DFT results

compound & space group & method & bulk modulus [GPa] \\
\hline
BNiTa & Pnma, orthorhombic & r2SCAN & 291 \\
ScNi5 & F-43m & r2SCAN & 175 \\
Al3Rh & Pm-3m, cubic & PBEsol & 148 \\
AgAlLa4 & P21/m, monoclinic & r2SCAN & 39 \\
F4FeLi2 & Pbam, orthorhombic & r²SCAN+U & 72 \\
InIr5Sc2Si2 & P4/mbm, tetragonal & r2SCAN & 210 \\
C12H30N4O4 & P-1, triclinic & r²SCAN+rVV10 & 18 \\
CoMg5 & P4/mmm, tetragonal & PBEsol & 48 \\
Zr4BiSb & I4mm & r2SCAN & 108 \\
AgBa2Pt3Si4 & P-4m2, tetragonal & r2SCAN & 100 \\
In7O12Sn & R-3, rhombohedral & r2SCAN & 156 \\
Cu2Se3Ti & C2/m, monoclinic & r2SCAN & 56 \\
CaSc2Au4Zn & R-3m & r2SCAN & 59 \\
CoP4O12 & P-1 & r²SCAN+U & 14 \\
Ti2Fe3Sb & P-3m1 & r2SCAN & 99 \\
CuAl3PN5 & P21 & r2SCAN & 203 \\